Calculated properties

crystal, space group, system, method, remark, result, observed
AuIr(SO4)2, C2/m, -, HSE06, -, theoretical least direct gap 3.22 eV; theoretical band gap with spin-orbit coupling 3.19 eV; theoretical least direct gap with spin-orbit coupling 3.19 eV, -
Ta3W(PO4)6, R3, -, r2SCAN+U, -, rms displacement along one axis at 298 K (Ta) 0.063 Å; rms displacement along one axis at 298 K (W) 0.068 Å; rms displacement along one axis at 298 K (P) 0.072 Å; rms displacement along one axis at 298 K (O) 0.109 Å, -
alpha-SnSe, Pnma, "(101) surface, ending in half a plane of Sn over Sn", r2SCAN+rVV10, -, tensile surface stress averaged over directions 0.6 N/m, -
monoclinic Li4Sr3Ge2N6, C2/m, p-type carriers, r2SCAN+SOC, -, Seebeck coefficient at 600 K (doping 1e+18 per cm³) 689 μV/K; Seebeck coefficient at 600 K (doping 1e+19 per cm³) 491 μV/K; Seebeck coefficient at 600 K (doping 1e+20 per cm³) 294 μV/K; Seebeck coefficient at 600 K (doping 1e+21 per cm³) 121 μV/K, -
orthorhombic lanthanum cobalt aluminum oxide LaCo2AlO5, Cmcm, -, r2SCAN+U, -, formation energy -2.5 eV per atom, -
FeNbO3F, P21/m, -, r2SCAN+U, -, isochoric specific heat at 298 K 0.545 J/(g K), -
TlCu2MoCl8, P-1, -, r2SCAN+U+rVV10, -, field gradient Vzz (Mo) -9.47 ×10²¹ V/m²; field gradient's asymmetry (Mo) 0.99; quadrupole coupling size (Mo) 5.04 MHz; highest NQR line (Mo) 1.33 MHz, -
Li3AsS3Te, R3m, -, HSE06, -, theoretical smallest direct gap 2.414 eV, -
orthorhombic Ba2La3Cr3Ti2O15, Cmmm, -, r2SCAN+U, -, quadrupole coupling size (Ti) 4.84 MHz; highest NQR line (Ti) 0.952 MHz, -
rhombohedral CsKO8BrCl, R3m, -, SCAN, -, onset of strong absorption (10 per μm) 5.915 eV; reflectance at 589 nm 5.557 %; refractive index at 589 nm 1.617; extinction coefficient at 589 nm 0.000; refractive index at 193 nm 1.982; extinction coefficient at 193 nm 0.548, -
a-(Ta2O5)0.587(TiO2)0.413, -, -, r2SCAN+rVV10, a learned potential made the glass; this method failed its lab check; its conductivities tend to be low, Allen-Feldman thermal conductivity (100 K) 0.380 W/(m K); Allen-Feldman thermal conductivity (150 K) 0.521 W/(m K); Allen-Feldman thermal conductivity (200 K) 0.624 W/(m K); Allen-Feldman thermal conductivity (250 K) 0.699 W/(m K); Allen-Feldman thermal conductivity (400 K) 0.830 W/(m K); Allen-Feldman thermal conductivity (500 K) 0.873 W/(m K), -
MnFeTe2, P-4m2, -, r2SCAN+rVV10, -, bulk modulus 20 GPa, -
tetragonal Ti2FeCo intermetallic, P4/mmm, -, r2SCAN, -, site moments (Ti) -0.57 μB; site moments (Fe) 1.52 μB; site moments (Co) 1.34 μB, -
orthorhombic ZnGaON, Pca21, "nitrogen-on-oxygen antisite defect, chemical potentials set by the host's decomposition products", r2SCAN with HSE06 band edges, -, formation energy with Fermi level at valence band top (charge +1) 2.16 eV; formation energy with Fermi level at valence band top (charge 0) 2.05 eV; formation energy with Fermi level at valence band top (charge -1) 3.11 eV, -
PrRu4P12, Im-3, -, revTPSS, -, isotropic shear modulus 102 GPa; isotropic Young's modulus 257 GPa; isotropic Poisson's ratio 0.253; elastic constant C11 310 GPa; elastic constant C12 105 GPa; elastic constant C13 105 GPa, -
monoclinic nickel vanadium oxide NiVO4, C2/c, -, r2SCAN, -, magnetic moment 0.0 μB per atom, -
elpasolite-type NaK2GaF6, -, -, r2SCAN, -, mean electronic relative permittivity 2.004; long-wavelength refractive index (mean over directions) 1.416; birefringence (extraordinary less ordinary index) 0.000, -
monoclinic aluminum telluride Al2Te5(20-1), C2/m, terminated by Te over Te and Al, r2SCAN+rVV10, -, cleavage energy 18.1 meV/Å²; tensile surface stress averaged over directions 0.0 N/m, -
rhombohedral K2Sn2O3, -, -, rev-vdW-DF2, -, density 4.04 g/cm³; energy above competing phases 14 meV/atom, density = 3.98 g/cm³ (rhombohedral)
triclinic ErH2(BH4), P-1, -, HSE06+D3, 4f levels left out, theoretical band gap 1.8 eV, -
IrSbSe4, C2/m, -, r2SCAN+rVV10, -, bulk modulus 40 GPa, -
orthorhombic ScRuRhGa intermetallic, Pmmm, -, r2SCAN, -, permittivity at 633 nm (ε1) 9.6; permittivity at 633 nm (ε2) 17, -
BaZn2AlSn, I4mm, "(100) surface, 6.9 Å film", HSE12+SOC, doubtful: it includes the strain energy of another functional's geometry, surface energy 0.8 J/m², -
AuGaS2, Cc, "Au vacancy, in the growth that favours it most", r2SCAN with HSE06 band edges, -, formation energy with Fermi level at valence band top (charge 0) 0.80 eV; formation energy with Fermi level at valence band top (charge -1) 0.87 eV, -
a-Ge9Sb30Se61 (at.%), -, -, r2SCAN+rVV10, a learned potential made the glass; this method failed its lab check; its conductivities tend to be low, Allen-Feldman thermal conductivity at 300 K 0.165 W/(m K); thermal diffusivity at 300 K 0.126 mm²/s, -
monoclinic CsNa(NO3)2, C2/c, -, r2SCAN shifted to the HSE06 gap, -, onset of direct absorption at 1 per μm 5.55 eV; theoretical onset above band gap 0.17 eV; onset of direct absorption at 10 per μm 6.81 eV; direct absorption at 589 nm 0.00 per μm; efficiency of an ideal solar cell 0.5 μm thick by direct absorption 0.0 %, -
L12 Ag3Mg, Pm-3m, -, rev-vdW-DF2, -, lowest optical phonon at the zone centre (negative if imaginary) 100.6 cm⁻¹, -
monoclinic barium calcium tin bromide BaCa2SnBr8, P2/m, -, r2SCAN+rVV10, -, volume 35 Å³ per atom, -
tetragonal CdTiAl2 intermetallic, P4/mmm, -, HSE06, -, formation energy -0.2 eV per atom, -
orthorhombic Sc2RhCuIn4 intermetallic, Amm2, -, r2SCAN, -, theoretical band gap 0.0 eV, -
largely disordered BaRe/a-HfO2 gate stack, -, -, r2SCAN, a learned potential made the glass, work function of the parted electrode 2.451 eV; unrelaxed work of separation 2.651 J/m², -
monoclinic Na2ZnSnSe3S, Cm, -, AM05+U, doubtful: it includes the strain energy of another functional's geometry, energy of mixing from Na2ZnSnS4 and Na2ZnSnSe4 in the I-42m structure 2.150 meV/atom, -